Simulation summary

formula, symmetry, method, remark, result
CrCl, I-4m2, r2SCAN, -, volume of the conventional unit cell 85.28 Å³; number of atoms in the cell 4
beta-cristobalite-type GeO2, I-42d, PBEsol, -, volume of the conventional unit cell (Z = 4) 192.1 Å³
Hf2NbAl, Cmcm, PET-OMAD-S (machine-learned potential), -, volume of the conventional unit cell (Z = 4) 303.0 Å³
stannite Cu2CdGeSe4, -, r2SCAN+D3(BJ)-ATM, -, volume of the conventional unit cell 364.7 Å³; number of atoms in the cell 16; volume per atom 22.79 Å³
Ca4MgSe5, R-3m, MACE-MPA-0 (machine-learned potential), -, "volume of the conventional unit cell (hexagonal axes, Z = 3) 762.9 Å³"
Ga2Ge2O7, P2/m, r2SCAN, -, volume of the conventional unit cell (44 atoms) 445.3 Å³
Cs2GeO3, C2/m, r2SCAN, -, volume of the conventional unit cell 535.0 Å³; number of atoms in the cell 24
CoSb3Se3S5, Cm, rev-vdW-DF2, "doubtful: the cells may differ in a second way, such as a distortion that only some of them made, so their differences needn't come from the stated change", volume of the conventional unit cell (Z = 2) 543.7 Å³; volume per atom 22.66 Å³
NaZr2(PO4)3, R-3c, r2SCAN+rVV10, -, volume of the conventional unit cell (hexagonal axes) 1525 Å³; number of atoms in the cell 108
InGaPAs, R3m, PBEsol, -, volume of the conventional unit cell (hexagonal axes) 576.7 Å³; number of atoms in the cell 24
Sr2CaCl6, I4/mmm, PBE, -, volume of the conventional unit cell 538.9 Å³; number of atoms in the cell 18
Na2AgCl3, I4/mmm, r2SCAN, -, volume of the conventional unit cell 261.0 Å³; number of formula units Z 2